DFT results

- irarsite (IrAsS) (P2_13): r2SCAN magnetic moment 0.00 μB per atom
- Ti12ZnGa3 (P4/mmm): r2SCAN magnetic moment 0.00 μB per atom
- tavorite LiCo(SO4)F: r²SCAN+U magnetic moment 0.00 μB per atom
- Zr8Co2Pt (C2/m): r2SCAN magnetic moment 0.00 μB per atom
- La3Al4Si6 (P-3m1): r2SCAN magnetic moment 0.00 μB per atom
- BaFeAsF (P4/nmm): r2SCAN magnetic moment 0.00 μB per atom
- MoS2 (P6_3/mmc): HSE06+D3 magnetic moment 0.00 μB per atom
- Na2CuMnF8 (Cmmm): r²SCAN+U magnetic moment 0.00 μB per atom
- Ba4SnTe5 (I4): HSE06 magnetic moment 0.00 μB per atom
- SmAsO4 (I4_1/a), +0.8% biaxial strain parallel to (001): PBEsol magnetic moment 0.83 μB per atom
- Y3Co3In (Cmcm): PBEsol (remark: doubtful: two programs disagree under PBEsol) magnetic moment 0.11 μB per atom
- ScIrO4 (P2_1/c): r²SCANh magnetic moment 0.00 μB per atom